{"compound": "Eu2O12S3", "space_group": "No. 167", "method": "r2SCAN", "onset of opposite-spin states below the top of the valence band [eV]": 0.20, "energy separation between the spin-up and spin-down conduction band minima [eV]": 3.91}
{"compound": "C14H22CoN4O10", "space_group": "P-1", "method": "r2SCAN+rVV10", "Curie–Weiss temperature [K]": -1.3}
{"compound": "Ge4SnTe5", "space_group": "No. 166", "method": "HLE17", "remark": "doubtful", "electron band mass [mₑ]": 0.09}
{"compound": "Ba4CuO12W2Y", "space_group": "No. 123", "system": "p-type transport", "method": "r2SCAN + spin-orbit coupling", "remark": "The undoped crystal's own electrons and holes change the coefficient by 10 μV/K or more up to 10²⁰ per cm³ at 300 K, up to 10²¹ at 600 K and up to 10²¹ at 900 K, and the second set's often at heavier doping and lower temperature too. Those values, of which some even have their sign reversed, hang on the gap, and on giving electrons and holes the same relaxation time. r2SCAN usually makes a gap too narrow. HSE06 gives these bands a gap of 1.37 eV", "largest ratio of power factor to scattering time at 300 K [×10¹⁰ W/(m K² s)]": 17, "largest ratio of power factor to scattering time at 600 K [×10¹⁰ W/(m K² s)]": 27, "largest ratio of power factor to scattering time at 900 K [×10¹⁰ W/(m K² s)]": 18}
{"compound": "melt-quenched amorphous In2O3–MgO–Al2O3 (43.8 mol% In2O3, 46.2 mol% MgO, 10 mol% Al2O3)", "method": "r2SCAN+rVV10", "remark": "a learned potential made the glass; this method failed its lab check; its conductivities tend to be low", "vibrational thermal conductivity at 600 K in the Allen–Feldman model [W/(m·K)]": 0.931}
{"compound": "Ba3Rh2Sn4", "space_group": "No. 12", "method": "r2SCAN", "5p orbital population per Ba atom (occupied states)": 6.0, "occupied Ba 5p band center relative to the Fermi level [eV]": -13.93, "4d orbital population per Rh atom (occupied states)": 8.6, "occupied Rh 4d band center relative to the Fermi level [eV]": -2.26, "5s orbital population per Sn atom (occupied states)": 1.6, "occupied Sn 5s band center relative to the Fermi level [eV]": -7.30}
{"compound": "ZnSiAsP", "space_group": "I212121", "system": "1 + 1 superlattice", "method": "GLLB-SC", "calculated bandgap energy [eV]": 2.05}
{"compound": "Co3RuS8", "space_group": "No. 148", "method": "HSE06", "calculated band gap in one spin channel [eV]": 2.66}
{"compound": "Sb2Se3", "space_group": "No. 12", "system": "p-type transport", "method": "HSE06 + spin-orbit coupling", "Seebeck coefficient at 900 K and a carrier concentration of 1e+19 cm⁻³ [μV K⁻¹]": 470, "Seebeck coefficient at 900 K and a carrier concentration of 1e+20 cm⁻³ [μV K⁻¹]": 302, "Seebeck coefficient at 900 K and a carrier concentration of 1e+21 cm⁻³ [μV K⁻¹]": 138}
{"compound": "C17H17ClN2O2", "space_group": "No. 7", "method": "r2SCAN+rVV10", "electron DOS mass mde [mₑ]": 15, "conduction band effective density of states Nc at 300 K [per cm³]": 1.4e+21, "energy distance from the lowest conduction band to the next [eV]": 0.00, "effective mass (holes) [mₑ]": 37, "hole DOS effective mass [mₑ]": 11, "Nv at 300 K [per cm³]": 9.6e+20}
{"compound": "Br5Cs4Tl", "space_group": "No. 79", "method": "r2SCAN+rVV10", "C11 [GPa]": 31.3, "C12 [GPa]": 8.1, "C13 [GPa]": 4.0, "C33 [GPa]": 32.1, "C44 [GPa]": 2.0, "C66 [GPa]": 7.5}
{"compound": "chalcopyrite GeSb2Zn", "method": "r2SCAN+D4", "enthalpy of formation [eV atom⁻¹]": -0.04}